Simulation summary

| compound | symmetry | system | functional | remark | result |
|---|---|---|---|---|---|
| Cu2NbAs2 | P-3m1 | - | PBEsol+DMFT | - | largest lasting moment of a d shell in the paramagnet 0.353 μB; largest instantaneous moment of a d shell 1.806 μB; mass enhancement of the quasiparticles 1.204 |
| TaVB4 | P6/mmm, #191 | - | r2SCAN | - | theoretical band gap 0.00 eV |
| C12H16MoO7P | P-1, #2 | - | r2SCAN+rVV10 | - | energy of formation -0.44 eV/atom |
| RuCu3 | Cmmm | - | PET-MAD-S 1.6 (machine-learned potential) | - | energy of formation 0.19 eV/atom |
| InGa3P3Sb | R3m, #160 | -0.5% isotropic strain within the (0001) plane | GFN1-xTB (tight binding) | - | lowest optical phonon at the zone centre (negative if imaginary) 32.40 cm⁻¹ |
| Ba2MnS4 | I4/mmm | - | r2SCAN+rVV10 | - | magnetisation 0.21 T; spin polarisation at Fermi level 68 % |
| Ta2AsP | Pmc2_1, #26 | - | r2SCAN+SOC | - | density of states within about 0.2 eV of the Fermi level 0.350 states/eV per atom |
| Rh3PtGa | C2/c | - | r2SCAN | - | mean Bader charge (Rh) -0.10 e; mean Bader charge (Pt) -0.45 e; mean Bader charge (Ga) 0.74 e |
| Zr2Ni2Si3 | Cmcm, #63 | - | r2SCAN | - | elastic constant (C44) 101 GPa; elastic constant (C55) 130 GPa; elastic constant (C66) 94.0 GPa |
| MnNb4O12 | P1, #1 | T = 300 K | r2SCAN+U | - | frequency below which heat is carried in 100 nm grains (50%) 71 cm-1; frequency below which heat is carried in 100 nm grains (90%) 166 cm-1 |
| Hf4Ru5In | P4/mmm, #123 | - | r2SCAN | - | colour CIELAB (L*) 75; colour CIELAB (a*) 2; colour CIELAB (b*) 0.00; colour CIELAB (C*) 2 |
| ZrP2S7 | Fddd | at 600 K | r2SCAN+rVV10 | - | frequency below which heat is carried in 100 nm grains (50%) 40 cm-1; frequency below which heat is carried in 100 nm grains (90%) 132 cm-1 |
| titanite-type CaGe2O5 | C2/c | - | r2SCAN | - | energy of formation -2.28 eV/atom |
| GaTeSe2 | Pm, #6 | - | r2SCAN+rVV10 | - | shear modulus 13.4 GPa; Young's modulus 33.8 GPa; Poisson ratio 0.26; density 5.08 g/cm³; hydrostatic bulk modulus 21.8 GPa; universal anisotropy index 1.1 |
| La2Ni3ZnGe4 | P-4m2, #115 | - | r2SCAN | - | states at the Fermi level 0.43 per eV per atom |
| BaAl2S4 | P4/nbm, #125 | T = 300 K | r2SCAN+rVV10 | - | median speed (heat carriers along the best direction) 3.2 km/s; median lifetime (heat carriers along the best direction) 4.6 ps |
| C10H18P2Sn | C2/c, #15 | 119Sn Mössbauer resonance | r2SCAN+rVV10 | - | isomer shift against CaSnO3 or SnO2 (Sn) 3.03 mm/s; quadrupole splitting (Sn) -0.03 mm/s; field gradient Vzz (Sn) 0.41 ×10²¹ V/m²; field gradient's asymmetry (Sn) 0.09 |
| K2SnSe3 | P-1, #2 | - | r2SCAN+rVV10 and r2SCAN | - | electron Frohlich coupling 1.66; electron polaron binding 34 meV; electron polaron mass 0.54 m_e; hole Frohlich coupling 3.88; hole polaron binding 83 meV; mean longitudinal polar phonon 20 meV |
| InVSe2 | Cm | - | r2SCAN+rVV10 | - | energy above hull 126 meV/atom; cohesive energy 3.98 eV/atom; density 5.73 g/cm³ |
| Y2RuIr3Ge4 | P-4m2 | - | r2SCAN | - | nearest neighbours (Ir–Ge) 2.42 Å; nearest neighbours (Ru–Ge) 2.46 Å; nearest neighbours (Y–Ge) 3.24 Å |
| Ca3In12Ga | P4/mmm, #123 | - | r2SCAN | - | mean Bader charge (Ca) 1.30 e; mean Bader charge (In) -0.31 e; mean Bader charge (Ga) -0.14 e |
| Tl2Hg3F8 | C2/m, #12 | - | r2SCAN | - | hole mass (at 16° from a) 3.5 m_e; hole mass (at 16° from the normal to the ab plane) 4.2 m_e; hole mass (along b) 5.0 m_e |
| LiTlSiF6 | P312, #149 | - | r2SCAN | - | nearest neighbours (Si–F) 1.70 Å; nearest neighbours (Li–F) 2.02 Å; nearest neighbours (Tl–F) 2.78 Å |
| nickeline (NiAs) | - | (10-11) face, non-spin-polarized | PBEsol | perhaps lowered by a distortion | surface energy 0.96 J/m2 |